formula; space group; system; functional; lowest zone-center optical phonon frequency (negative if imaginary) [cm-1]; average linear thermal expansion coefficient at 300 K [ppm/°C]; thermodynamic Grüneisen parameter γth at 300 K; Cp(300 K) [J/(mol K)]; entropy S at T = 298.15 K [J/(mol K)]
InGa3Al2P6; Pmm2; -; DFT-PBEsol; 64.27; 3.912; 0.564; 259.4; 312.1
Sr2CuO2Cl; R-3m, no. 166; -; DFT-r2SCAN; 59.57; 11.12; 1.099; 132.54; 181.92
Ga3AlP2N2; Cmm2, no. 35; -; PET-OMAD-S (machine-learned potential); 122.5; 5.115; 0.817; 161.12; 168.16
intermetallic FeCoAl2; Fm-3m, no. 225; external pressure of 5 GPa; DFT-r2SCAN; 270.2; 7.196; 1.482; 86.08; 78.92